Simulation summary

Hg3S2Se [Pmn21] by PET-OMAD-S (machine-learned potential) → volume 26.4 A^3/atom
Ni3Cu2La [P6/mmm] by HSE06 → min. optical phonon freq. at Γ (imag. as negative) 39.08 cm⁻¹